Crystal, Symmetry, System, Functional, Result, expt.
MgSc2O4, Cmcm, -, HSE06+BSE, binding energy of the lowest direct exciton 0.597 eV; refractive index at 589 nm with excitons 2.037, -
CSe2, P42/mnm, -, HSE06+BSE, binding energy of the lowest direct exciton 2.218 eV; energy of the lowest bright exciton 2.585 eV, -
rhombohedral CaBi2ZrO6, No. 146, -, HSE06+BSE, binding energy of the lowest direct exciton 0.474 eV; energy of the lowest bright exciton 4.027 eV; refractive index at 589 nm with excitons 2.424, -
KBrF6, R-3m, -, HSE06+BSE, binding energy of the lowest direct exciton 2.789 eV; energy of the lowest bright exciton 2.491 eV, -
cubic Li6PO5I, No. 216, "+3% biaxial strain in (001), no Poisson relaxation", G0W0+BSE, binding energy of the lowest direct exciton 0.750 eV; energy of the lowest bright exciton 7.286 eV; refractive index at 589 nm with excitons 1.750, -
SbF4, P1, -, HSE06+BSE, binding energy of the lowest direct exciton 2.387 eV; energy of the lowest bright exciton 4.123 eV; refractive index at 589 nm with excitons 1.731, -
hexagonal LiO, -, (0001) plane strained biaxially by +0.8%, HSE06+BSE, binding energy of the lowest direct exciton 2.556 eV; energy of the lowest bright exciton 3.581 eV, -
rhombohedral Sr3V2O8, No. 166, "-3.6% biaxial strain in (0001), no Poisson relaxation", HSE06+BSE, binding energy of the lowest direct exciton 1.750 eV; energy of the lowest bright exciton 3.831 eV; refractive index at 589 nm with excitons 2.059, -
rhombohedral SrCO3, No. 160, -, HSE06+BSE, binding energy of the lowest direct exciton 2.238 eV; refractive index at 589 nm with excitons 1.780, SrCO3 (Pnma): refractive index 1.61 (at 589 nm)
SbOF, R-3m, -, HSE06+BSE, binding energy of the lowest direct exciton 0.651 eV; energy of the lowest bright exciton 4.213 eV; refractive index at 589 nm with excitons 2.289, -
trigonal SrSc2HfO6, No. 164, -, HSE06+BSE, binding energy of the lowest direct exciton 0.736 eV; energy of the lowest bright exciton 4.141 eV; refractive index at 589 nm with excitons 2.026, -
BTe, Fmm2, -, HSE06+BSE, binding energy of the lowest direct exciton 0.317 eV; refractive index at 589 nm with excitons 3.334, -
TiSHBr, R3m, on the lattice of TiSHCl, HSE06+BSE, binding energy of the lowest direct exciton 0.262 eV; energy of the lowest bright exciton 2.035 eV; onset of strong absorption (10 per μm) 1.921 eV, -
orthorhombic KCO2H, No. 63, (100) plane strained biaxially by +1%, HSE06+BSE, binding energy of the lowest direct exciton 3.735 eV, -
cubic Rb2LiAsF6, No. 225, -, HSE06+BSE, binding energy of the lowest direct exciton 1.617 eV; energy of the lowest bright exciton 4.651 eV; refractive index at 589 nm with excitons 1.706, -